## tetragonal Ru₂Ga₃ [I4/mmm]
r2SCAN+D3(BJ)-ATM+SOC results
volume of the unit cell (10 atoms): 136.7 Å³

## trigonal Mg₃Cu₃Be [P3m1]
PBEsol results
volume of the unit cell (Z = 3): 303.7 Å³

## orthorhombic GaAl₂P₃ [Imm2]
PBEsol+D3(BJ) results
volume of the unit cell (12 atoms): 241.3 Å³

## monoclinic BiRe₂O₆ [C2/c]
r2SCAN results
volume of the unit cell: 438.5 Å³
number of atoms in the cell: 36
volume per atom: 12.18 Å³